First-principles data

crystal	space group	case	method	remark	result
LuVF7	P2_1/m, no. 11	-	r2SCAN+U	-	net magnetic moment 0.0 μB per atom
zircon (ZrSiO4)	-	lanthanum substituting for zirconium next to yttrium substituting for zirconium (LaZr–YZr)	HSE06	-	binding energy (positive if they attract) (La_Zr(0) + Y_Zr(0) → La_Zr–Y_Zr(0)) 0.21 eV; binding energy (positive if they attract) (La_Zr(0) + Y_Zr(-1) → La_Zr–Y_Zr(-1)) 0.03 eV; binding energy (positive if they attract) (La_Zr(-1) + Y_Zr(-1) → La_Zr–Y_Zr(-2)) -0.29 eV
TaVNi6	P2_1/m, no. 11	SL with (m, n) = (2, 2)	TM	-	density of states within about 0.4 eV of the Fermi level 0.761 states/eV per atom
SrSc(BO3)2	R-3, no. 148	-	r²SCAN	-	electrons per atom (filled shells, Sc 3d) 1.1; band centre from the Fermi level (filled shells, Sc 3d) -3.10 eV; electrons per atom (filled shells, B 2p) 1.0; band centre from the Fermi level (filled shells, B 2p) -4.18 eV; electrons per atom (filled shells, O 2p) 4.9; band centre from the Fermi level (filled shells, O 2p) -2.58 eV
amorphous Si–Mg–O–N (33.6 at.% Si, 2.9 at.% Mg, 50.1 at.% O and 13.3 at.% N)	-	-	r²SCAN	a learned potential made the glass	formation energy -2.446 eV/atom
C19H12N2O2S	P-1, no. 2	-	r2SCAN+rVV10	-	mean Bader charge (C) 0.02 e; mean Bader charge (H) 0.07 e; mean Bader charge (O) -0.50 e; mean Bader charge (N) -0.53 e; mean Bader charge (S) 0.78 e
BaSrAgIn	Amm2, no. 38	-	r²SCAN	-	electrons per atom (filled shells, In 5p) 3.1; band centre from the Fermi level (filled shells, In 5p) -1.23 eV
Y2Ni12P7	P-3, no. 147	-	r²SCAN	-	states at the Fermi level 0.51 per eV per atom
MnIrZn4	C2/m, no. 12	+1.5% axial strain in the [100] direction	r²SCAN	-	longest distance from Mn to its first shell of neighbours 2.813 Å; mean transverse strain -0.414 %
LaIn3S6	P2_1/m, no. 11	-	r²SCAN	-	mean on site force constant (La) 124 N/m; mean on site force constant (In) 109 N/m; mean on site force constant (S) 106 N/m
Ir4BiAs3S4	R3, no. 146	-	HSE06	-	bulk modulus 175 GPa
Cs3CuBr5	Ibam, no. 72	-	r2SCAN+rVV10	-	electron density of states mass 9.0 m_e; effective density of conduction states at 300 K 6.8e+20 per cm³; distance to the next conduction band of its spin 0.00 eV; distance to the conduction bottom of the other spin 4.07 eV; hole mass 3.0 m_e; hole density of states mass 2.4 m_e